C11H9FN2O2 (space group P-1) by r2SCAN+rVV10 -> bulk modulus K 16 GPa
BaCaHgP2 (space group Cmc21) by r2SCAN+rVV10 -> E above hull 0.0 meV atom⁻¹, crystal binding energy relative to isolated atoms 3.51 eV per atom, theoretical density 5.61 g/cm3, formation enthalpy with spin-orbit coupling -1.070 eV per atom
AlSCl (space group P3m1), +1.5% uniaxial strain along [1-100] by DFT (LDA) -> V/N 22.1 Å3/atom
WZrS2Te2 (space group P3m1), at a pressure of 2 GPa by r2SCAN+rVV10 -> average DOS within approximately ±0.2 eV of the Fermi level 0.335 states/eV per atom